Compound; Symmetry; Theory; Result
C5H4CuN3O; Pnma; r2SCAN+rVV10; "quadrupole coupling size (O) 5.78 MHz; highest NQR line (O) 1.72 MHz"
KCrF3; I4/mcm; r2SCAN+U; "quadrupole coupling size (Cr) 18.7 MHz; highest NQR line (Cr) 9.42 MHz"
Cs2CaNb6Cl18; R-3; r2SCAN+rVV10; "quadrupole coupling size (Ca) 0.346 MHz; highest NQR line (Ca) 0.074 MHz; field gradient Vzz (Nb) -8.15 ×10²¹ V/m²; field gradient's asymmetry (Nb) 0.01; quadrupole coupling size (Nb) 63.0 MHz; highest NQR line (Nb) 10.5 MHz"
Sc6ZrIn; P4/mmm; DFT-r2SCAN; "quadrupole coupling size (In) 143 MHz; highest NQR line (In) 23.9 MHz"
Hf2TiIn; I4/mmm; DFT-r2SCAN; "quadrupole coupling size (Ti) 46.9 MHz; highest NQR line (Ti) 10.0 MHz; field gradient Vzz (In) 0.24 ×10²¹ V/m²; field gradient's asymmetry (In) 0.13; quadrupole coupling size (In) 4.40 MHz; highest NQR line (In) 0.732 MHz"
ordered Sr0.5Ca0.5Te; P63/mmc; r2SCAN+rVV10; "quadrupole coupling size (Ca) 0.116 MHz; highest NQR line (Ca) 0.025 MHz; field gradient Vzz (Te) -1.47 ×10²¹ V/m²; field gradient's asymmetry (Te) 0.00"
Al(OH)2Br·2H2O; C2/c; r2SCAN+rVV10; "quadrupole coupling size (Br) 22.4 MHz; highest NQR line (Br) 12.3 MHz"
Cs3La2Br9; R-3c; r2SCAN+rVV10; "quadrupole coupling size (La) 29.8 MHz; highest NQR line (La) 6.39 MHz"
TiNbNi2Si4; P4mm; DFT-r2SCAN; "quadrupole coupling size (Nb) 25.1 MHz; highest NQR line (Nb) 4.18 MHz; field gradient Vzz (Ni) -0.77 ×10²¹ V/m²; field gradient's asymmetry (Ni) 0.25; quadrupole coupling size (Ni) 3.01 MHz; highest NQR line (Ni) 1.52 MHz"
Na2Ga2TeSe3; C2; r2SCAN+rVV10; "quadrupole coupling size (Ga) 14.2 MHz; highest NQR line (Ga) 7.13 MHz; field gradient Vzz (Te) -31.9 ×10²¹ V/m²; field gradient's asymmetry (Te) 0.95"
LaPd5InP2; P4/mmm; DFT-r2SCAN; "quadrupole coupling size (In) 8.79 MHz; highest NQR line (In) 1.46 MHz; field gradient Vzz (P) 7.76 ×10²¹ V/m²; field gradient's asymmetry (P) 0.00"
BaCu2CoSe4; Ama2; DFT-r2SCAN; "quadrupole coupling size (Cu) 12.9 MHz; highest NQR line (Cu) 6.46 MHz; field gradient Vzz (Co) -1.96 ×10²¹ V/m²; field gradient's asymmetry (Co) 0.47; quadrupole coupling size (Co) 19.9 MHz; highest NQR line (Co) 4.16 MHz"